Calculated properties

NiY3O6 (P-1, #2) was studied in r2SCAN+U, where its heat of formation equals -3.16 eV per atom.
Electron transport in MgSb4Te7 (P-3m1, #164) was studied in r2SCAN + SOC (remark: The undoped crystal's own electrons and holes change the coefficient by 10 μV/K or more up to 10¹⁸ per cm³ at 300 K, up to 10¹⁹ at 600 K and up to 10¹⁹ at 900 K, and the second set's often at heavier doping and lower temperature too. Those values hang on the gap, and on giving electrons and holes the same relaxation time. r2SCAN can close a real gap. HSE06 gives these bands a gap of 0.12 eV), where its Seebeck coefficient at 900 K and a carrier concentration of 1e+20 cm⁻³ equals -114 μV/K.
Within r2SCAN+rVV10, CsTeCl6 (R-3m) is found to have a volume per atom of 31.9 Å³/atom.
Within r2SCAN, Ta2MoMn (Pmma) is found to have an ε″ (interband, 3 eV) of 21 and an ε″ (interband, 5 eV) of 17.
HfBi2MgO6 (R3, #146) ([11-20]–[0001] shear strain: +1.5%) was studied in BLYP, where its computed bandgap energy equals 3.28 eV.
Cs3Y3ThTe8 (R-3m) was studied in r2SCAN+rVV10, where its computed bandgap energy equals 1.57 eV.
BaZrSn2O6 (P4mm) was studied in MACE-MPA-0 (machine-learned potential), where its heat of formation equals -2.41 eV per atom.
MnCdCl6 (R-3m, #166) was studied in r2SCAN+U+rVV10, where its electron mass m* in the basal (ab) plane equals 5.1 m_0 and its electron effective mass along c equals 27 m_0.
Within r2SCAN, InRhLa2 (Pnma, #62) is found to have a volume per atom of 28.5 Å³/atom.
Within LDA, Na2RbH3 (Immm, #71) (+0.75% [001] uniaxial strain) is found to have a frequency of the lowest Γ-point optical mode (negative values denote imaginary frequencies) of 81.71 cm⁻¹.
A La_Bi center in rhombohedral BiI3 was studied in r2SCAN+rVV10 with HSE06 band edges (remark: further charges may be stable), where its E_ZPL (hole capture, initial charge -2) equals 2.79 eV, its relaxation energy for hole capture in charge state -2 equals 0.47 eV, its average phonon energy ⟨ħω⟩ for hole trapping at a defect of charge -2 equals 10 meV, its S (Huang–Rhys, lower bound) for h⁺ capture at q = -2 equals 44.5, its classical hole capture barrier from the configuration coordinate diagram (initial charge -2) equals 2.90 eV and its luminescence band maximum for radiative capture of a hole by the defect with charge -2 equals 2.32 eV.
1L-HfSe3/1L-MoTeS was studied in r2SCAN+rVV10 with HSE06 band edges (remark: this method failed a lab check: barrier for holes), where its Ev(MoTeS) - Ev(HfSe3) equals -0.529 eV.
Within HSE06, AlGa2Ir3 (P4/mmm, #123) ((001) biaxial strain, ε = -0.75%) is found to have a frequency of the lowest Γ-point optical mode (negative values denote imaginary frequencies) of 74.52 cm⁻¹.
Within r2SCAN, SrAl2C2 (P-3m1) (elements: metals) is found to have a lowest formation energy of an AB + BA antisite defect pair of 5.74 eV.
Sr2Rh2Al (Immm) was studied in r2SCAN, where its unscreened intraband plasma energy equals 4.49 eV, its smallest eigenvalue of the unscreened plasma frequency tensor equals 3.24 eV, its lowest plasmon frequency equals 6.87 eV, its solar energy absorption of an opaque layer equals 47 %, its visible light transmittance of a 10 nm film equals 38 % and its hyperbolic window width equals 0.13 eV.
the tetragonal LaSF(101)/tetragonal CuInSe2(110) heterojunction, fit 3 was studied in r2SCAN+rVV10 with HSE06 band edges, where its Ev(LaSF) - Ev(CuInSe2) equals -1.55 eV and its Ec(LaSF) - Ec(CuInSe2) equals 0.0630 eV.
Within r2SCAN, Zn3La3Ge2 (Cmcm, #63) is found to have a heat of formation of -0.66 eV per atom.
Within SevenNet-0 (machine-learned potential), Mn3CoNi4 (I4/mmm) (remark: doubtful: it relaxed to a cell whose proportions differ from the given one's by over 8%) is found to have a frequency of the lowest Γ-point optical mode (negative values denote imaginary frequencies) of 116.4 cm⁻¹.
A (10-11) slab of BiAcLi (P-6m2, #187) was studied in PBEsol, where its surface formation energy equals 0.74 J/m2.
Within r2SCAN, VCu2RbS4 (Ama2, #40) is found to have a largest linear electro-optic coefficient of 1.72 pm/V, a maximum n³r of 23.5 pm/V and a max. EO figure of merit n³r/εr (εr parallel to the field) of 2.91 pm/V.
Within r2SCAN, SmSO5H (P21/c, #14) is found to have a frequency of the strongest IR mode of 1152 cm⁻¹, a band strength A of the most intense IR absorption of 869 km/mol, a total IR intensity of 5484 km/mol and a highest polar LO phonon frequency of 3683 cm⁻¹.
CrLaC (P4/nmm, #129) was studied in r2SCAN+rVV10, where its unscreened intraband plasma energy equals 3.55 eV, its smallest eigenvalue of the unscreened plasma frequency tensor equals 1.79 eV, its lowest plasmon frequency equals 11.50 eV, its solar energy absorption of an opaque layer equals 50 %, its visible light transmittance of a 10 nm film equals 27 % and its hyperbolic window width equals 0.00 eV.
Within PBEsol, Cd3Zn2Se2Te3 (Imm2) is found to have a frequency of the lowest Γ-point optical mode (negative values denote imaginary frequencies) of 27.45 cm⁻¹.
The Be_Ga–In_Ga pair in wurtzite GaN was studied in HSE06 (remark: shallow levels aren't counted), where its highest thermodynamically stable charge state equals 0 e and its minimum stable defect charge q equals -1 e.
Within r2SCAN, CdMgSi2P4 (I-4, #82) is found to have a largest longitudinal piezoelectric stress constant of 0.18 C/m2, a maximum longitudinal piezoelectric strain constant of 1.7 pC/N, a maximum piezoelectric strain constant in shear of 3.3 pC/N, a hydrostatic piezoelectric strain coefficient (magnitude) of 0.0 pC/N, a maximum longitudinal piezoelectric voltage coefficient of 17.3 mV m/N and a maximum piezoelectric coupling k² for the thickness mode of 0.2 %.
Within r2SCAN, Zn3Mg2S4Te (R3m, #160) ((0001) biaxial strain, ε = -1.5%) (remark: without LO-TO splitting) is found to have a top zone-centre optical mode of 408 cm⁻¹.
Ge(001)/NiGe(001) heterointerface with N atoms occupying Ge sites (areal density 1.03 × 10¹⁴ cm⁻²) was studied in HSE06 (remark: another sort of site lies lower; the Fermi level reaches a band edge; an idealized interface; the same calculation in r2SCAN failed its lab check), where its Schottky barrier height for electrons, φBn equals 0.58 eV and its Schottky barrier height for holes equals 0.16 eV.
A dilute Pd solute in Mo2C (Pbcn) was studied in r2SCAN (remark: it replaces Mo), where its ΔH_soln (at solute saturation) equals 1.49 eV and its volume change ΔV equals 0.6 Å³ per solute atom.
Within G₀W₀@r2SCAN, YHSe (P-6m2) (start: r²SCAN) is found to have a minimum direct G0W0 band gap (r2SCAN starting point) of 3.25 eV and an energy of the minimum direct gap above Eg in r²SCAN-based G₀W₀ of 0.51 eV.
Within r2SCAN+rVV10, C6H8Na2O11S2 (P-1, #2) is found to have an elastic stiffness C44 of 22.4 GPa, an elastic stiffness C55 of 6.9 GPa, an elastic stiffness C66 of 6.8 GPa, an elastic stiffness C14 of 1.7 GPa, an elastic stiffness C15 of -1.4 GPa and an elastic stiffness C16 of -0.8 GPa.
Within r2SCAN, AuAg3Pd12 (P4/mmm, #123) is found to have an average Bader charge of Pd of -0.03 e, an average Bader charge of Ag of 0.16 e and an average Bader charge of Au of -0.15 e.
Ir6La4O19 (I23, #197) was studied in HSE06, where its computed Eg^dir equals 0.74 eV.